First-principles data

Formula, Symmetry, Case, Method, Remark, Result
Mo3NZn3, Fd-3m, -, DFT-r2SCAN, -, E_hull 0.0 meV atom⁻¹; cohesive energy 3.95 eV/atom; Fermi-level density of states 0.54 per eV per atom; bare linear specific-heat coefficient γb 8.82 mJ/(mol K²); ρ 9.28 g/cm³
NaO3Ru, P21/m, -, PBEsol+DMFT, -, Sommerfeld constant 17.465 mJ/(mol K²)
non-crystalline (In2O3)0.802(WO3)0.198, -, -, r2SCAN+rVV10, a learned potential made the glass, S_vib(300 K) 2.71 k_B per atom; zero-point vibrational energy (ZPVE) 62.1 meV atom⁻¹
Ti2MoAu, Fm-3m, -, PBEsol+DMFT, -, Sommerfeld constant 11.084 mJ/(mol K²)
MoS2Se4Sn2, P3m1, at 3 GPa, PBEsol+DMFT, -, Sommerfeld constant 4.275 mJ/(mol K²)
AlNiSc2, P4/mmm, -, PBEsol+DMFT, -, Sommerfeld constant 6.948 mJ/(mol K²)
BiCr7Nd8O24, P-1, -, "harmonic phonons (r2SCAN+U, with PBEsol+U's Born charges)", -, r2SCAN+U top-to-bottom frequency ratio of the first phonon gap (1 if gapless) 1.02; phonon zero-point energy EZP from r2SCAN with a Hubbard U correction 61.5 meV atom⁻¹; phonon entropy at 298 K calculated with r²SCAN+U 816 J/(mol K); vibrational heat capacity Cv at 298 K from r2SCAN+U harmonic phonons 788 J/(mol K)
a-Fe74Zr13Co6Si7, -, -, DFT-r2SCAN, a learned potential made the glass; some cells are partly ordered, S_vib(300 K) 3.63 k_B per atom; zero-point vibrational energy (ZPVE) 36.4 meV atom⁻¹